Computed values

r2SCAN run on Ag₂BiAsS₄ [Imma, No. 74] finished: E_hull = 91 meV atom⁻¹, energy of cohesion = 3.00 eV/atom, calculated density = 6.29 g/cm^3, SOC-corrected formation energy = -0.120 eV/atom
r2SCAN run on NaSrRuO₄ [I4mm, No. 107] finished: E_hull = 47 meV atom⁻¹, energy of cohesion = 4.84 eV/atom, calculated density = 5.00 g/cm^3
r²SCAN+rVV10 run on PbₓLa₁₋ₓS (x = 0.733) [Fm-3m, No. 225], randomly substituted solid solution (remark: The cell didn't keep the structure that is given, since its atoms lie 0.37 Å (rms) from their sites and it was strained by 5%, so its values are those of a distorted form) finished: ΔEf = -1.1 eV/atom
HSE06+SOC run on ordered GaSe₀.₇₅S₀.₂₅ [P6₃mc, No. 186], electrons in the conduction band finished: Seebeck coefficient at 300 K and a carrier concentration of 1e+18 cm⁻³ = -512 uV/K, Seebeck coefficient at 300 K and a carrier concentration of 1e+19 cm⁻³ = -316 uV/K, Seebeck coefficient at 300 K and a carrier concentration of 1e+20 cm⁻³ = -139 uV/K, Seebeck coefficient at 300 K and a carrier concentration of 1e+21 cm⁻³ = -41 uV/K
r²SCAN+rVV10 run on KH₇C₃O₃ [C2/m, No. 12] finished: NN H–O separation = 1.04 Å, NN H–C separation = 1.10 Å, NN C–O separation = 1.40 Å, NN K–O separation = 2.69 Å
LDA+SOC run on gray tin (tin), +1.6% uniaxial strain parallel to [001] finished: density of states within about 0.2 eV of the Fermi energy = 0.093 states/eV per atom
r²SCAN+rVV10 run on amorphous Zr-La-O (cation ratio Zr:La = 80:20) (remark: a learned potential made the glass) finished: mass density (ρ) = 5.65 g/cm^3
WC run on Cd₂CuZnO₄ [P-42m, No. 111] (remark: doubtful: it includes the strain energy of another functional's geometry) finished: mixing energy relative to Cd₃ZnO₄ and Cu₃ZnO₄ in the P-43m structure = 52.76 meV atom⁻¹
r2SCAN run on CaIn₂Te₃S [C2, No. 5] finished: ΔEf = -0.9 eV/atom
r²SCAN+rVV10 with HSE06 band edges run on In(101)/PbF₂(110) stack (remark: this method failed a lab check: a barrier's change between two metals on one substrate) finished: electron barrier height = 1.52 eV, hole barrier height = 3.91 eV
r2SCAN run on Pd₃Cu₂Au₃ [Pmmm, No. 47] finished: ΔEf = -0.1 eV/atom
HSE03 run on Rb2ThSnS4 [P2/m], neutral Sn vacancy, 32-atom cell finished: theoretical gap between the highest occupied and lowest unoccupied levels = 1.152 eV
PBEsol run on TiV₂O₄ [Imma, No. 74] finished: lowest zone-center optical phonon frequency (negative if imaginary) = -44.26 cm^-1
r²SCAN+rVV10 with HSE06 band edges run on BaP₄Te₂ [Pnma, No. 62], hydrogen at an interstitial site (remark: further charges may be stable) finished: zero-phonon line energy E_ZPL for capture of a hole by the defect with charge -1 = 0.94 eV, relaxation energy for hole capture in charge state -1 = 0.31 eV, PL peak position for radiative hole capture by the -1 charge state = 0.63 eV, PL band width W(300 K) for hole capture by the -1 state = 0.35 eV
optB88-vdW run on TaHfC₂ [R3m, No. 160] finished: theoretical VBM–CBM gap = 0.0 eV
r²SCAN+U run on CrRhGeO₆ [P4₂nm, No. 102] finished: G = 121 GPa, elastic modulus = 312 GPa, Poisson ratio = 0.29, calculated density = 6.10 g/cm^3, K = 245 GPa, elastic anisotropy index Aᵁ = 1.8
r2SCAN run on Cs₂K₃IrO₆ [C2/m, No. 12] finished: DOS effective mass md* of the conduction band = 13 mₑ, electron effective density of states (Nc) at 300 K = 1.1e+21 per cm³, energy offset of the next same-spin conduction band = 0.33 eV, hole eff. mass = 15 mₑ, hole DOS effective mass = 11 mₑ, effective DOS Nv (T = 300 K) = 8.8e+20 per cm³
r²SCAN+rVV10 with HSE06 band edges run on perovskite CaSnO₃(010) grown on GaP(100), coincidence cell 2 finished: VBO (CaSnO₃ relative to GaP) = -2.33 eV, CBO (CaSnO₃ relative to GaP) = -0.335 eV
r2SCAN run on Ti4ZnC2S [P-6m2] finished: C11 = 326 GPa, C12 = 80.1 GPa, C13 = 69.2 GPa, C33 = 269 GPa
r2SCAN run on PbZr₂O₂(103) surface [I4/mmm, No. 139] finished: surface formation energy = 0.9 J m-2
r²SCAN+U run on ZnCrSnF₆ [Cc, No. 9] finished: E_hull = 106 meV atom⁻¹, calculated density = 4.19 g/cm^3, SOC-corrected formation energy = -2.514 eV/atom
r²SCAN+U+rVV10 run on CaCo₄(TeO₃)₄Cl₂ [C2/c, No. 15] finished: electric field gradient Vzz at Ca = 3.41 ×10²¹ V/m², electric field gradient asymmetry η at the calcium nucleus = 0.95, magnitude of CQ(Ca) = 3.36 MHz, frequency of the uppermost Ca NQR line = 0.651 MHz, electric field gradient Vzz at Cl = -5.12 ×10²¹ V/m², electric field gradient asymmetry η at the chlorine nucleus = 0.84
HSE06 run on CdSbS2Br [C2/m] finished: high-frequency relative permittivity = 6.88, refractive index n = 2.62, optical anisotropy Δn = 0.538, sub-bandgap reflectance = 0.201, electronic polarizability volume = 20.0 Å³ per formula unit
r²SCAN+rVV10 run on vertical arsenene/MoSi₂N₄ heterostructure of monolayers finished: interface binding energy = 15.19 meV/Å², interfacial distance = 3.52 Å, interface dipole = 0.166 eV